Compound & Space group & System & Functional & Heat-carrier mean free path (median) [nm] & Median speed of heat-carrying phonons [km/s] & Median τ of heat-carrying phonons [ps] \\
\hline
Zn$_{2}$SnSiP$_{4}$ & I$\bar{4}$ & T/K = 300 & r²SCAN & 500 & 3.2 & 160 \\
ZnNiGaO4 & C2/c & at 300 K & r²SCAN+U & 160 & 3.9 & 38 \\
Rb$_{2}$CoF$_{4}$ & I4/mmm & T/K = 300 & r²SCAN+U & 15 & 2.2 & 6.2 \\
La3BeCrS7 & P63 & at 300 K & r²SCAN & 55 & 2.4 & 18 \\
LuCu$_{2}$O$_{4}$ & C2/c & T/K = 600 & r²SCAN & 40 & 2.8 & 12 \\
Sr$_{2}$FeO$_{3}$Br & P4/nmm & T/K = 300 & r²SCAN+U+rVV10 & 24 & 2.6 & 8.6 \\
PbZnF$_{6}$ & R$\bar{3}$ & T/K = 300 & r²SCAN & 16 & 2.5 & 7.0 \\
CeHo$_{3}$S$_{6}$ & P2$_{1}$/m & T/K = 300 & r²SCAN & 39 & 2.2 & 18 \\
CrVO4-type ferric vanadate & - & T/K = 300 & r²SCAN+U & 41 & 3.4 & 9.6 \\
tetragonal zinc diphosphide & - & T/K = 600 & r²SCAN & 170 & 3.2 & 52 \\
Zn4KSbO7 & #186 & T/K = 300 & r²SCAN & 28 & 2.9 & 10 \\
LaY3Sc4O12 & Pm & at 300 K & r²SCAN & 32 & 3.7 & 8.0 \\
Y$_{3}$CuSnS$_{7}$ & P6$_{3}$ & T/K = 300 & r²SCAN & 24 & 2.2 & 8.8 \\
BaSr$_{5}$Te$_{6}$ & C2/m & T/K = 300 & r²SCAN+rVV10 & 31 & 1.7 & 16 \\
ScIn3S6 & P21/m & at 300 K & r²SCAN & 10 & 2.2 & 4.2 \\
Tl2Mn3Cl8 & C2/m & at 300 K & r²SCAN+U+rVV10 & 12 & 1.4 & 8.2 \\
NdYb$_{3}$S$_{6}$ & P2$_{1}$/m & T/K = 600 & r²SCAN+rVV10 & 17 & 2.0 & 8.3 \\
dimolybdenum carbide (Mo$_{2}$C) & Pbcn & T/K = 300 & r²SCAN & 72 & 3.2 & 24 \\
Zn$_{3}$SeS$_{2}$ & Cc & T/K = 600 & r²SCAN & 92 & 2.6 & 32 \\
Mg$_{2}$GaCr$_{3}$S$_{8}$ & R$\bar{3}$m & T/K = 600 & r²SCAN & 51 & 3.4 & 14 \\
MnSc$_{2}$O$_{4}$ & Fd$\bar{3}$m & T/K = 600 & r²SCAN+U & 43 & 3.8 & 11 \\
CrIr3 & Pm-3m & at 300 K & r²SCAN & 26 & 2.2 & 14 \\
Y$_{3}$Fe$_{2}$Al$_{3}$O$_{12}$ garnet & - & T/K = 600 & r²SCAN+U & 34 & 4.1 & 7.4 \\
GeSi$_{3}$O$_{8}$ & P3$_{2}$21 & T/K = 600 & r²SCAN & 21 & 3.7 & 5.7 \\